Simulation summary

* Ba2La3Al2O9 (I4/mmm): DFT-r2SCAN ΔEf -3.32 eV per atom